First-principles data

In$_2$GeS$_4$ (#12) by r2SCAN (remark: has imaginary modes) → most imaginary phonon frequency -82 cm-1, highest phonon frequency 318 cm-1, highest longitudinal phonon frequency at gamma 309 cm-1
Tl3ThCl7 (Cm) by r2SCAN+rVV10 → electrons per atom (filled shells, Tl 6s) 1.9, band centre from the valence band top (filled shells, Tl 6s) -2.81 eV, electrons per atom (filled shells, Tl 6p) 0.7, electrons per atom (filled shells, Th 6d) 2.0, electrons per atom (filled shells, Th 5f) 0.6, band centre from the valence band top (filled shells, Th 5f) -1.51 eV
intermetallic YPt$_4$Ga$_6$ (#187) by r2SCAN → energy of formation -0.81 eV per atom
intermetallic Y$_6$PtAu$_5$ (#71) by r2SCAN → energy of formation -0.98 eV per atom
orthorhombic CaCl2 (Pnnm) by optB86b-vdW → lattice constant a 6.162 Å, lattice constant b 6.463 Å, lattice constant c 4.121 Å [experimental value: a = 6.24, c = 4.2 Å (on the paper's own axes)]
Ba4Sr3MgSn4 (Pm) by PET-OMat-S (machine-learned potential) → shear modulus (Hill average) 15.49 GPa, Young's modulus (Hill average) 38.15 GPa, Poisson's ratio (Hill average) 0.231, longitudinal speed of sound in a polycrystal 3.117 km/s, transverse speed of sound in a polycrystal 1.843 km/s, elastic Debye temperature 178.1 K
erbium trihydride (#225) by r2SCAN → bulk modulus 107 GPa [experimental value: bulk modulus = 81 GPa (fcc metal sublattice, high-pressure phase, extrapolated to zero pressure, pressure derivative fixed at 4, equation of state fit)]
ZrCr6P4 (P-6m2) by r2SCAN → computed band gap 0.00 eV